crystal & space group & functional & remark & result \\
\hline
BaCuIn & P-6m2 & HSE06 hybrid DFT & - & unit cell volume 91.61 Å³; number of atoms in the cell 3 \\
tetragonal HfTiSi & I4/mmm, tetragonal & GAM & - & unit cell volume 194.9 Å³; number of atoms in the cell 12 \\
hexagonal SnGe & P6₃mc, hexagonal & GGA-PBEsol & - & unit cell volume 228.4 Å³; number of formula units Z 4; volume per atom 28.55 Å³ \\
rhombohedral Sb₃AsSe₃ & R3m, rhombohedral & GGA-PBEsol & - & unit cell volume (hexagonal axes, Z = 3) 612.7 Å³ \\
cubic Ti₄Au₄AlTl₃ & P4̄3m, cubic & HISS & - & unit cell volume (Z = 1) 243.0 Å³; volume per atom 20.25 Å³ \\
trigonal Ru₃Co₂Cu & P3m1, trigonal & MACE-MPA-0 (machine-learned potential) & - & unit cell volume (Z = 1) 77.07 Å³ \\
Ca2MnCu3As4 & P-4m2 & r2SCAN meta-GGA & - & unit cell volume 181.4 Å³; number of formula units Z 1 \\
orthorhombic MgRuGa & Cmcm, orthorhombic & GGA-PBEsol & - & unit cell volume 185.8 Å³; number of formula units Z 4 \\
zinc-blende GaN & - & DFT-LDA & - & unit cell volume 88.40 Å³; number of formula units Z 4 \\
W3Re & P2/m & GGA-PBEsol & - & unit cell volume 61.67 Å³; number of atoms in the cell 4; volume per atom 15.42 Å³ \\
rhombohedral PdNi₂Ge₄ & R3̄m, rhombohedral & r2SCAN meta-GGA & - & unit cell volume (hexagonal axes, 21 atoms) 318.9 Å³ \\
monoclinic NaAgF₂ & P2₁/m, monoclinic & SOGGA & - & unit cell volume 105.4 Å³; number of formula units Z 2 \\
Pd6SiSb & Pmc21 & r2SCAN meta-GGA & - & unit cell volume 253.8 Å³; number of atoms in the cell 16 \\
tetragonal Hf₂Ir₂Co₂ZnIn & P4̄m2, tetragonal & GGA-PBEsol & - & unit cell volume 120.2 Å³; number of formula units Z 1 \\
tetragonal AgLiMnAsTe₄ & I4̄, tetragonal & PET-OMat-S (machine-learned potential) & - & unit cell volume (Z = 2) 505.6 Å³ \\
monoclinic Mn₂Ni₂GaAs & P2₁/m, monoclinic & r2SCAN meta-GGA & - & unit cell volume (12 atoms) 163.7 Å³; volume per atom 13.64 Å³ \\
Lu2AgCuSe4 & P2/m & r2SCAN meta-GGA & - & unit cell volume 365.0 Å³; number of atoms in the cell 16; volume per atom 22.81 Å³ \\
triclinic LaBi₁₇Sc₆O₃₆ & P1, triclinic & r²SCANh & - & unit cell volume 963.0 Å³; number of formula units Z 1 \\
HfTa3Se7O & Pmm2 & MACE-MPA-0 (machine-learned potential) & - & unit cell volume (Z = 1) 281.7 Å³ \\
triclinic LiGaMo₂O₈ & P1̄, triclinic & r2SCAN meta-GGA & - & unit cell volume 312.5 Å³; number of formula units Z 2; volume per atom 13.02 Å³ \\
cubic SrRhAl & P2₁3, cubic & r2SCAN meta-GGA & - & unit cell volume (12 atoms) 292.6 Å³ \\
cubic Li₂AuCl & Fm3̄m, cubic & HSEsol & - & unit cell volume (16 atoms) 282.1 Å³ \\
ZnO & F-43m & PBEsol+D3(BJ) & - & unit cell volume (Z = 4) 92.80 Å³ \\
rhombohedral In₆PAs₅ & R3, rhombohedral & PET-OMAD-S+D3(BJ) (machine-learned potential) & - & unit cell volume (hexagonal axes) 968.0 Å³; number of atoms in the cell 36 \\
tetragonal Pd₂Pt₂Cu₅Au₁₁ & P4/mmm, tetragonal & r2SCAN meta-GGA & - & unit cell volume (20 atoms) 310.8 Å³ \\
Mn3Al & Fm-3m & OFR2 & not the ground state; doubtful & unit cell volume 184.6 Å³; number of atoms in the cell 16; volume per atom 11.54 Å³ \\
monoclinic In₄N₃As & Pm, monoclinic & r2SCAN meta-GGA & - & unit cell volume (8 atoms) 146.1 Å³ \\
ScLa2InO6 & R3 & r2SCAN meta-GGA & - & unit cell volume (hexagonal axes) 416.2 Å³; number of atoms in the cell 30 \\
MgYAu2Zn2 & P-3m1 & GGA-PBEsol & - & unit cell volume 110.7 Å³; number of formula units Z 1 \\
monoclinic Mg₂Si₃O₈ & C2/m, monoclinic & r2SCAN meta-GGA & - & unit cell volume 234.6 Å³; number of formula units Z 2 \\
rhombohedral V₃Ru₄Zn & R3̄m, rhombohedral & r2SCAN meta-GGA & - & unit cell volume (hexagonal axes) 318.3 Å³; number of formula units Z 3; volume per atom 13.26 Å³ \\
SrPtSi & P213 & r2SCAN meta-GGA & - & unit cell volume 275.9 Å³; number of atoms in the cell 12 \\